* Ca2Al2Hf2O9 (Pbcn), Er on Ca's site, in the growth that favours it most: r2SCAN with HSE06 band edges formation energy with Fermi level at valence band top (charge +1) -4.25 eV, formation energy with Fermi level at valence band top (charge 0) 1.75 eV, formation energy with Fermi level at valence band top (charge -1) 7.81 eV
* LiNbO3 (Amm2): DFT (r2SCAN) hole mass (along a) 1.1 m_e, hole mass (along b) 1.9 m_e, hole mass (along c) 3.2 m_e
* SrAg2GeSeS3 (P1): DFT (r2SCAN) electron Frohlich coupling 1.16, electron polaron binding 24 meV, electron polaron mass 0.31 m_e, hole Frohlich coupling 1.50, hole polaron binding 32 meV, hole polaron mass 0.56 m_e
* BaSnF4 (P4/nmm), F vacancy, site 2c at 0.25 0.25 0.81, in the growth that favours it most: r2SCAN+rVV10 with HSE06 band edges formation energy with Fermi level in mid gap 0.08 eV
* (MoxNi1−x)2B (x = 0.75) (I4/mcm), random substitutional alloy: DFT (r2SCAN) volume 11.4 Å³ per atom
* BaPbPCl (Pmm2): BEEF-vdW formation energy -1.08 eV per atom
* Mg3P2 (Ia-3), Mg-site Cu (Cu_{Mg}): hybrid DFT (HSE06) transition level above valence band (+2/+1) 0.15 eV, transition level below conduction band (+2/+1) 2.09 eV, transition level above valence band (+1/0) 0.21 eV, transition level below conduction band (+1/0) 2.03 eV, transition level above valence band (0/-1) 0.62 eV, transition level below conduction band (0/-1) 1.62 eV
* amorphous Si81Ca19 oxynitride with 38% N: r2SCAN+rVV10 (remark: a learned potential made the glass; the cells have voids; this method failed its lab check; its conductivities tend to be low) Allen-Feldman thermal conductivity at 300 K 0.966 W/(m K), thermal diffusivity at 300 K 0.498 mm²/s
* Ba3Sb2O8 (R-3m): PET-OMat-S (machine-learned potential) lowest optical phonon at the zone centre (negative if imaginary) -56.43 cm⁻¹
* Hf6Zn6N (Fd-3m): DFT (r2SCAN) shear modulus 69.2 GPa, Young's modulus 175 GPa, Poisson ratio 0.27, density 11.6 g/cm³, hydrostatic bulk modulus 124 GPa, universal anisotropy index 0.00
* rhombohedral Sr2NBr(10-14) on a SiC(110) (F-43m) substrate: r2SCAN+rVV10 work of separation 1.75 J/m², shortest distance across 1.81 Å, interface dipole -3.06 eV
* Na3Sn2ClF6 (R-3c): DFT (r2SCAN) electrons per atom (filled shells, F 2p) 5.7, band centre from the valence band top (filled shells, F 2p) -3.84 eV
* a-Zn0.6Si0.2W0.2O1.6: r2SCAN+rVV10 (remark: a learned potential made the glass) mean Born charge (O) -1.88 e, mean Born charge (Si) 3.32 e, mean Born charge (W) 5.03 e, mean Born charge (Zn) 2.23 e
* NaSi6 (Cmcm): DFT (r2SCAN) colour CIELAB (L*) 64, colour CIELAB (a*) -1, colour CIELAB (b*) -12, colour CIELAB (C*) 12
* MgCd2NpO6 (P21/c): r2SCAN+U sizes of spin moments (with spin-orbit coupling, Np) 0.97 μB, net spin moment (with spin-orbit coupling) 0.95 μB per formula unit
* MgZr4S8 (C2/m): hybrid DFT (HSE06) computed band gap 0.00 eV